Simulation summary

Within MACE-MPA-0 (machine-learned potential), KAuPSe3 (C2/m) (+2.4% axial strain along [100] at fixed cross-section) is found to have an energy relative to the unstrained cell of 1.145 meV/atom and a uniaxial stress, positive in tension of 0.484 GPa.